{"compound": "HfZrSeS5", "space_group": "Pm", "method": "SevenNet-l3i5+D3(BJ) (machine-learned potential)", "conventional cell volume [Å³]": 165.7, "number of atoms in the cell": 8, "volume per atom [Å³]": 20.71}
{"compound": "Sc₃RuIr₂Al₃", "space_group": "#189", "method": "MACE-MPA-0 (machine-learned potential)", "volume of the conventional unit cell (Z = 1) [Å³]": 149.4, "volume per atom [Å³]": 16.60}
{"compound": "CoSnO₃ (cobalt metastannate)", "space_group": "#148", "method": "PBEsol", "cell volume (hexagonal axes, 30 atoms) [Å³]": 336.0}
{"compound": "Ba₄Sn₂SO₇", "space_group": "#12", "method": "PBEsol", "cell volume [Å³]": 504.6, "number of atoms in the cell": 28}
{"compound": "Mg2Sc2Te5", "space_group": "P63/mmc", "method": "r2SCAN", "volume of the unit cell (Z = 2) [Å³]": 522.7, "volume per atom [Å³]": 29.04}
{"compound": "Co₂PtIrSi₄", "space_group": "#6", "method": "PBEsol", "unit cell volume (Z = 1) [Å³]": 103.1}
{"compound": "Mg3Ir2RhIn3", "space_group": "P-62m", "method": "r2SCAN+SOC", "unit cell volume [Å³]": 159.5, "number of formula units Z": 1, "volume per atom [Å³]": 17.72}
{"compound": "Cs2TeI4Cl2", "space_group": "I4/mmm", "method": "PBEsol", "unit cell volume [Å³]": 723.7, "number of atoms in the cell": 18, "volume per atom [Å³]": 40.21}